Computed values

Formula & Symmetry & Theory & Result \\
\hline
tetragonal chromium titanium tungsten oxide CrTiWO6 & P42nm & r2SCAN+U & ab-plane effective electron mass 1.3 m0; effective electron mass in the c direction 1.2 m0 \\
triclinic C32H28N2O6S2 & P-1 & r2SCAN+rVV10 & effective mass mn* for electrons 2° away from [101] 2.3 m0; effective mass mn* for electrons 7° away from [1−1−1] 17 m0 \\